Task: estimate the r2SCAN with spin–orbit coupling result for holes in CaLa2B10O19 (space group C2) (remark: The holes are so heavy that they may hop rather than move in bands, which the calculation assumes).
Answer: maximum power factor divided by relaxation time at 600 K 4.2 ×10¹⁰ W/(m K² s) and maximum power factor divided by relaxation time at 900 K 5.0 ×10¹⁰ W/(m K² s)

Q: What does r²SCAN give for V₄SrK₂O₁₂ (space group P4/nbm, No. 125)?
A: The m_n* parallel to the (001) plane is 9.0 m0.

Q: What does PBEsol, with HSE06's band energies give for SnBaLi₂Te₄ (space group I4̄2m, No. 121)?
A: The acoustic phonon contribution to electron resistivity (to the nearest 5%) is 0.00 %, the momentum relaxation time τ_m of electrons is 24 fs, the μ_e (best axis, full e–ph matrix elements) is 130 cm²/(V s), the abs(S) at n_e = 10¹⁸ cm⁻³ (same model) is 340 μV/K, the electron density-of-states effective mass (HSE06) is 0.32 m0 and the electron mobility perpendicular to the c axis in a tetragonal, trigonal or hexagonal crystal is 120 cm²/(V s).

Q: What does HSE give for Zn₂GeSiP₄ (space group I4̄, No. 82)?
A: The calculated band-gap energy is 1.94 eV.

Task: estimate the r²SCAN result for BiAu₃Sr₂ (space group Fmmm, No. 69).
Answer: V_zz(Bi) -41.1 ×10²¹ V/m², EFG asymmetry parameter η at the Bi site 0.01, Bi quadrupolar coupling magnitude 419 MHz and highest Bi NQR frequency 69.8 MHz

Q: What does r²SCAN give for Ni₂Ti₄P₃ (space group Amm2, No. 38)?
A: The imaginary part of the interband dielectric function at 0.5 eV is 66, the imaginary part of the interband dielectric function at 0.75 eV is 42, the imaginary part of the interband dielectric function at 1 eV is 37, the imaginary part of the interband dielectric function at 1.25 eV is 37, the imaginary part of the interband dielectric function at 1.5 eV is 28 and the imaginary part of the interband dielectric function at 2 eV is 19.

Task: estimate the r2SCAN+U result for Ca2Fe2O5 (space group Pnma).
Answer: avg. on-site spring constant k of Ca 126 N/m, avg. on-site spring constant k of Fe 297 N/m and avg. on-site spring constant k of O 177 N/m

Q: What does PBEsol+DMFT give for HfMnCoPt (space group Pmmm) (+1% biaxial strain in the (001) plane)?
A: The largest persistent d-electron local moment in the paramagnet is 3.183 μB and the largest instantaneous d-shell moment m_inst is 3.414 μB.

Task: estimate the r²SCAN result for Mo₂RuSe₄ (space group P1̄, No. 2).
Answer: conduction-band effective mass at 4° from [011̄] 0.53 m0, conduction-band effective mass at 9° from [011] 1.1 m0 and m_e* (6° from a*) 15 m0

Task: estimate the r2SCAN with HSE06 band edges result for samarium incorporated on the zinc sublattice in orthorhombic zinc germanium nitride (in equilibrium with the phases into which the crystal would decompose) (remark: further charges may be stable).
Answer: formation energy ΔE_f with the Fermi level at the center of the bandgap 1.45 eV

Task: estimate the r2SCAN+rVV10 result for Eu4Bi3 (space group I-43d).
Answer: net spin moment 0.00 μ_B/atom

Task: estimate the r2SCAN+U result for RhNiO₂ (space group Pmmm, No. 47).
Answer: L* 71, CIELAB a* 0.00, b* (CIELAB color) -1 and C* (CIELAB color) 2